{"formula": "Mn3Al4", "sg": "C2/m", "xc": "r2SCAN", "bulk modulus K [GPa]": 73}
{"formula": "Sc2Cu2Sr3O5S2", "sg": "#139", "case": "r2SCAN-optimized structure", "xc": "HISS", "calculated Eg [eV]": 3.7, "measured": "band gap 3.14 eV (undoped)"}
{"formula": "Al2ZnO4 spinel", "case": "electron transport", "xc": "PBEsol on HSE06 bands", "DOS effective mass including valley degeneracy at 300 K [m_0]": 0.37, "effective density of states (300 K) [×10¹⁹ per cm³]": 0.57, "modeled Seebeck coefficient at a carrier concentration of 1 × 10¹⁸ cm⁻³ and 300 K [μV K⁻¹]": -320, "modelled peak thermoelectric power factor at 300 K [μW/(cm K²)]": 7.1, "electronic part of the relative permittivity (εel)": 3.10, "static dielectric constant": 8.4}
{"formula": "Ag3Mg2SbO6", "sg": "P3112", "xc": "r2SCAN", "temperature derivative of thermal pressure in the a direction at 300 K [MPa/K]": 3.0, "∂Pb/∂T at constant strain at 300 K [MPa/K]": 3.0, "∂Pc/∂T at constant strain at 300 K [MPa/K]": 2.3}
{"formula": "CaMn(BO3)2", "sg": "R-3", "case": "at 300 K", "xc": "r2SCAN+U", "upper cut-off frequency enclosing 50% of the integrated spectral thermal conductivity κ(ω) [cm^-1]": 99, "upper cut-off frequency enclosing 90% of the integrated spectral thermal conductivity κ(ω) [cm^-1]": 241}
{"formula": "GeSiON2", "sg": "#8", "xc": "r2SCAN", "me* (15° from [101]) [m_0]": 0.42, "me* (8° from [10−1]) [m_0]": 0.47, "effective mass of electrons along the crystallographic b axis [m_0]": 0.50}
{"formula": "TaVW6 intermetallic", "sg": "#123", "xc": "r2SCAN", "first-neighbor distance r(V–W) [angstrom]": 2.72, "dNN(W–W) [angstrom]": 2.72, "first-neighbor distance r(Ta–W) [angstrom]": 2.75}
{"formula": "TiTa14Ru intermetallic", "sg": "#65", "xc": "r2SCAN", "volume [Å3/atom]": 18}
{"formula": "Y3SbAsSe", "sg": "#5", "xc": "HSE12s", "calculated Eg [eV]": 0.0}
{"formula": "HfTaCr", "sg": "Imma", "xc": "r2SCAN", "remark": "metallic, and in good metals electrons carry most of the heat", "ratio of bulk modulus to shear modulus": 2.59, "longitudinal wave velocity [km s⁻¹]": 3.90, "shear sound velocity [km s⁻¹]": 1.97, "Debye velocity [km s⁻¹]": 2.21, "ΘD [K]": 251, "amorphous limit of the lattice thermal conductivity [W/(m·K)]": 0.64}
{"formula": "NiSnF6·6H2O", "sg": "R-3", "xc": "r2SCAN+U+rVV10", "saturation magnetisation μ_0M_s [T]": 0.089}
{"formula": "SrYCd4 intermetallic", "sg": "#119", "case": "at the lattice parameters of SrYGa4", "xc": "SevenNet-0 (machine-learned potential)", "lowest optical-branch frequency at the BZ center (negative for an imaginary mode) [cm^-1]": -82.89}